Crystal & Space group & Theory & Result \\
\hline
rock-salt CdS & Fm-3m & PBE+D3 & conventional cell volume (8 atoms) 161.1 Å³ \\
ordered In$_{0.875}$Al$_{0.125}$N & P-42m, tetragonal & r2SCAN meta-GGA & conventional cell volume (16 atoms) 238.1 Å³; volume per atom 14.88 Å³ \\
Hf$_{2}$PdSi$_{2}$ & Immm, orthorhombic & r²SCAN+D3(BJ) & conventional cell volume 162.4 Å³; number of formula units Z 2 \\
LiTa2S4 & P-3m1 & r2SCAN meta-GGA & conventional cell volume (7 atoms) 123.8 Å³; volume per atom 17.68 Å³ \\
MnVOF5·4H2O & P21 & r²SCAN+U+rVV10 & conventional cell volume 364.0 Å³; number of formula units Z 2 \\
Rb$_{7}$Cu$_{3}$O$_{8}$ & P1, triclinic & r2SCAN meta-GGA & conventional cell volume 351.2 Å³; number of atoms in the cell 18 \\
LiBaUN$_{3}$ & P2$_{1}$/m, monoclinic & r2SCAN meta-GGA & conventional cell volume (12 atoms) 191.8 Å³ \\
SmMn$_{2}$Ni$_{4}$Ge$_{4}$ & I-42m, tetragonal & DFT (PBE) & conventional cell volume (Z = 2) 351.8 Å³ \\
zinc monoxide (ZnO) & - & r²SCAN+rVV10 & conventional cell volume 46.80 Å³; number of atoms in the cell 4; volume per atom 11.70 Å³ \\
C3 In1 Lu1 N6 & R3, #146 & r²SCAN+SOC & conventional cell volume (hexagonal axes) 481.7 Å³; number of atoms in the cell 33 \\
Nowotny–Juza LiCdAs & - & r2SCAN meta-GGA & conventional cell volume (12 atoms) 247.4 Å³; volume per atom 20.62 Å³ \\
Ti$_{3}$Te & Pm-3m, cubic & MS0 & conventional cell volume 70.30 Å³; number of formula units Z 1 \\